DFT results

| formula | symmetry | theory | magnetic moment per formula unit [μB] |
|---|---|---|---|
| AsBiBr₂Cd | P3m1, #156 | r²SCAN+D4 | 0.00 |
| Zn₃Zr₂ | Fdd2, #43 | r2SCAN meta-GGA | 0.00 |